- orthorhombic Y2InN3 (Immm): HSE06 with spin-orbit coupling where it matters, at 300 K density-of-states mass of the holes in HSE06 1.92 mₑ